[DFT-r2SCAN] Ti₆PtZn (Pm-3, no. 200): cell volume V (8 atoms) = 127.9 Å³
[DFT-HSE06] Sr₃Hf₂Se₇ (I4/mmm, no. 139): cell volume V (24 atoms) = 683.7 Å³
[r²SCAN+rVV10] EuZn₂Sb₂ (P-3m1, no. 164): cell volume V = 129.4 Å³, number of atoms in the cell = 5, volume per atom = 25.88 Å³
[PET-OMat-S (machine-learned potential)] ordered Li₂BaCd₂Si₁.₅Ge₀.₅ (Cm, no. 8): cell volume V (28 atoms) = 637.5 Å³, volume per atom = 22.77 Å³
[DFT-PBEsol] TaMo₂N₃ (P-3m1, no. 164): cell volume V (Z = 1) = 60.82 Å³, volume per atom = 10.14 Å³
[PET-OMAD-S (machine-learned potential)] ScTaAl2Si2 (C2): cell volume V (Z = 2) = 191.8 Å³, volume per atom = 15.98 Å³
[DFT-HSE06] SrTiF6 (R-3m): cell volume V (hexagonal axes, 24 atoms) = 317.1 Å³, volume per atom = 13.21 Å³
[DFT-r2SCAN] ZnCr2Se2S2 (F-43m): cell volume V (56 atoms) = 1079 Å³
[r²SCAN+U] LiMnP3O9 (P-6c2): cell volume V (Z = 2) = 343.3 Å³
[r²SCAN+rVV10] ordered CoSb₀.₅As₀.₅ (P-6m2, no. 187): cell volume V (4 atoms) = 59.48 Å³
[rev-vdW-DF2] GeCl₃ (R-3, no. 148): cell volume V (hexagonal axes) = 729.4 Å³, number of atoms in the cell = 24
[DFT-r2SCAN] Sc₄Cu₃Ag (Pmmm, no. 47): cell volume V = 141.8 Å³, number of atoms in the cell = 8, volume per atom = 17.72 Å³
[rVV10+U] Lu₂BiTe (R-3m, no. 166): cell volume V (hexagonal axes, 12 atoms) = 356.6 Å³
[DFT-PBEsol] Cs2TlPO4 (Imm2): cell volume V (16 atoms) = 334.0 Å³, volume per atom = 20.88 Å³
[MACE-MPA-0+D3(BJ) (machine-learned potential)] Sn₄ZrSe₁₀ (P-3m1, no. 164): cell volume V (15 atoms) = 383.2 Å³
[DFT-r2SCAN] La2Pt2Sn (P2/m): cell volume V = 126.3 Å³, number of atoms in the cell = 5, volume per atom = 25.25 Å³
[rigid-ion Morse (force field)] alpha-quartz SiO2 (P3121): cell volume V (Z = 3) = 114.0 Å³, volume per atom = 12.67 Å³
[DFT-r2SCAN] D024 ZrPt₃: cell volume V (Z = 4) = 260.5 Å³
[r²SCAN+rVV10] YAl₃Ge₃ (R-3, no. 148): cell volume V (hexagonal axes, Z = 6) = 910.6 Å³
[r²SCAN+D3(BJ)] Al₄SeS₃H₄ (P1, no. 1): cell volume V = 233.8 Å³, number of formula units Z = 1, volume per atom = 19.48 Å³
[MACE-MPA-0 (machine-learned potential)] Ca6S5Se (C2/m): cell volume V (Z = 2) = 574.8 Å³
[DFT-r2SCAN] ZrVSb (I4/mmm, no. 139): cell volume V = 238.2 Å³, number of formula units Z = 4
[rSCAN] LaC₂ (Fm-3m, no. 225): cell volume V = 214.2 Å³, number of formula units Z = 4
[DFT-PBEsol] Sc₂CuSiN₄ (P-6m2, no. 187): cell volume V (8 atoms) = 91.42 Å³